DFT results

We ran vdW-DF2 on hexagonal AlBN2 (P-6m2) and found that its volume of the conventional unit cell (Z = 1) is 53.02 Å³. When 4H-Cu (P63/mmc) is calculated with PBE, the volume of the conventional unit cell is 47.96 Å³ and the number of atoms in the cell is 4. We ran HSE06 on tetragonal Sr15ZnSn16O48 (I-42m) and found that its volume of the conventional unit cell is 2090 Å³ and its number of formula units Z is 2. When LaLu2Co2B2O3 (I4/mmm) is calculated with PET-MAD-S 1.6 (machine-learned potential), the volume of the conventional unit cell (Z = 2) is 245.2 Å³ and the volume per atom is 12.26 Å³. We ran r2SCAN+SOC on Al5SeS4 (Immm) and found that its volume of the conventional unit cell is 355.5 Å³, its number of atoms in the cell is 20 and its volume per atom is 17.78 Å³. When trigonal Li2BaSiSe4 (P3121) is calculated with HSEsol, the volume of the conventional unit cell is 602.2 Å³ and the number of formula units Z is 3. When orthorhombic LaCr3O6 (Cmcm) is calculated with r2SCAN+U, the volume of the conventional unit cell is 508.4 Å³, the number of atoms in the cell is 40 and the volume per atom is 12.71 Å³. We ran r2SCAN+U on PbMn4O8 (C2/m) and found that its volume of the conventional unit cell is 366.9 Å³ and its number of formula units Z is 2. When orthorhombic Hg2Mn2STe3 (Pmmm) is calculated with MACE-MPA-0 (machine-learned potential), the volume of the conventional unit cell is 206.6 Å³, the number of formula units Z is 1 and the volume per atom is 25.83 Å³. We ran r2SCAN+D3 on triclinic Tl4Nb2S11 (P-1) and found that its volume of the conventional unit cell is 867.3 Å³, its number of atoms in the cell is 34 and its volume per atom is 25.51 Å³. When tetragonal Cr3Ru2InGe (P4/nmm) is calculated with r2SCAN, the volume of the conventional unit cell (Z = 2) is 209.2 Å³. We ran LDA+SOC on NaCl-type tin selenide and found that its volume of the conventional unit cell is 205.3 Å³ and its number of atoms in the cell is 8. We ran r2SCAN on monoclinic Hg5S2SeTe2 (C2/m) and found that its volume of the conventional unit cell is 496.1 Å³ and its number of atoms in the cell is 20. We ran r2SCAN+U on hexagonal KCrBr2F2 (P-62m) and found that its volume of the conventional unit cell is 406.6 Å³, its number of atoms in the cell is 18 and its volume per atom is 22.59 Å³. When Ta2IrAl3 (P63/mmc) is calculated with PBEsol, the volume of the conventional unit cell (Z = 2) is 182.0 Å³ and the volume per atom is 15.17 Å³. When Nowotny–Juza lithium zinc phosphide is calculated with PBEsol, the volume of the conventional unit cell is 182.7 Å³, the number of formula units Z is 4 and the volume per atom is 15.22 Å³.